DFT results

monoclinic Ti3B [P21/m] was studied in DFT-r2SCAN, where its volume of the conventional unit cell (16 atoms) equals 224.2 Å³.
tetragonal Sc4RuAl3 [P4/mmm] was studied in DFT-r2SCAN, where its volume of the conventional unit cell equals 148.0 Å³ and its number of formula units Z equals 1.
Within BEEF-vdW, 3R-TaS2 is found to have a volume of the conventional unit cell (hexagonal axes, 9 atoms) of 190.0 Å³.
tetragonal MgZnTe2 [P-4m2] was studied in MACE-MPA-0 (machine-learned potential), where its volume of the conventional unit cell equals 256.9 Å³ and its number of formula units Z equals 2.
rhombohedral Sm6TcO12 [R-3] was studied in DFT-r2SCAN, where its volume of the conventional unit cell (hexagonal axes) equals 823.6 Å³, its number of atoms in the cell equals 57 and its volume per atom equals 14.45 Å³.
Within DFT-r2SCAN, monoclinic Li4ZrIrO6 [C2] is found to have a volume of the conventional unit cell of 228.7 Å³, a number of atoms in the cell of 24 and a volume per atom of 9.530 Å³.
Within DFT-HSE06, CsGaO2 [Fd-3m] is found to have a volume of the conventional unit cell (Z = 8) of 598.1 Å³.
Within DFT-r2SCAN, V3MoB4 [Pm] is found to have a volume of the conventional unit cell of 74.73 Å³ and a number of formula units Z of 1.
Within DFT-r2SCAN, KYP2O7 [P21/c] is found to have a volume of the conventional unit cell of 686.8 Å³ and a number of atoms in the cell of 44.
hexagonal BaFBr [P-6m2] was studied in r2SCAN-L, where its volume of the conventional unit cell (3 atoms) equals 79.57 Å³.
Within DFT-r2SCAN, rhombohedral Hf4AuC2N [R-3m] is found to have a volume of the conventional unit cell (hexagonal axes) of 340.1 Å³ and a number of formula units Z of 3.
rhombohedral Au2NiSn [R3m] was studied in DFT-r2SCAN, where its volume of the conventional unit cell (hexagonal axes) equals 220.4 Å³, its number of atoms in the cell equals 12 and its volume per atom equals 18.37 Å³.
hexagonal BaLi9Co2 [P6/mmm] was studied in MACE-MPA-0 (machine-learned potential), where its volume of the conventional unit cell equals 232.3 Å³ and its number of formula units Z equals 1.
Within MACE-MPA-0 (machine-learned potential), NaAgCdSnS4 [I-4] is found to have a volume of the conventional unit cell (Z = 2) of 423.3 Å³ and a volume per atom of 26.46 Å³.
Within N12, trigonal BaSr2Cd6N6 [P-31m] is found to have a volume of the conventional unit cell (15 atoms) of 252.5 Å³.
rhombohedral KIF2 [R-3m] was studied in PBE+D3(BJ), where its volume of the conventional unit cell (hexagonal axes, Z = 3) equals 286.3 Å³.
Within PET-OMat-S (machine-learned potential), rhombohedral HgZn3S2Te2 [R3m] is found to have a volume of the conventional unit cell (hexagonal axes) of 630.0 Å³ and a number of formula units Z of 3.
trigonal ScCrTeO6 [P-31c] was studied in DFT-r2SCAN, where its volume of the conventional unit cell (18 atoms) equals 200.9 Å³ and its volume per atom equals 11.16 Å³.
hexagonal MoReSe4 [P-6m2] was studied in PBE+D3(BJ), where its volume of the conventional unit cell (Z = 1) equals 116.0 Å³.
Within DFT-r2SCAN, tetragonal Ba2NF [I41/amd] is found to have a volume of the conventional unit cell of 370.4 Å³ and a number of atoms in the cell of 16.
Zr6AlCrO2 [Amm2] was studied in PET-OMat-S (machine-learned potential), where its volume of the conventional unit cell equals 352.2 Å³ and its number of atoms in the cell equals 20.
triclinic CsTl4F5 [P-1] was studied in DFT-r2SCAN, where its volume of the conventional unit cell equals 498.6 Å³ and its number of formula units Z equals 2.
Within DFT-HSE06, monoclinic Ca2ZnIn2 [C2/m] is found to have a volume of the conventional unit cell of 545.8 Å³ and a number of atoms in the cell of 20.
hexagonal HNiOCl [P63mc] was studied in SevenNet-0 (machine-learned potential), where its volume of the conventional unit cell equals 106.4 Å³ and its number of atoms in the cell equals 8.
Within DFT-r2SCAN, hexagonal PrNiHgH2 [P63/mmc] is found to have a volume of the conventional unit cell of 143.5 Å³, a number of formula units Z of 2 and a volume per atom of 14.35 Å³.
Within r2SCAN+rVV10, hexagonal KSrSb [P63/mmc] is found to have a volume of the conventional unit cell (6 atoms) of 207.7 Å³.
orthorhombic Cs2ZnGe3Te8 [P212121] was studied in rev-vdW-DF2, where its volume of the conventional unit cell (Z = 4) equals 2017 Å³.
Within DFT-r2SCAN, TaNb2Mn [Immm] is found to have a volume of the conventional unit cell (Z = 2) of 128.9 Å³.
orthorhombic HfZrNb2N4 [Pmmm] was studied in DFT-PBE, where its volume of the conventional unit cell (8 atoms) equals 90.79 Å³.
TiTa3N6 [C2/m] was studied in DFT-r2SCAN, where its volume of the conventional unit cell equals 1933 Å³ and its number of formula units Z equals 16.
monoclinic Zn4Se3Te [Cm] was studied in DFT-r2SCAN, where its volume of the conventional unit cell (16 atoms) equals 386.8 Å³.
orthorhombic CaInBr3 [Cmcm] was studied in r2SCAN+rVV10, where its volume of the conventional unit cell equals 634.0 Å³, its number of atoms in the cell equals 20 and its volume per atom equals 31.70 Å³.